Simulation summary

Crystal & Symmetry & System & Theory & Surface oxygen vacancy formation energy [eV] \\
\hline
HfVO4 & P2/c & element: O & r2SCAN+U & 4.14 \\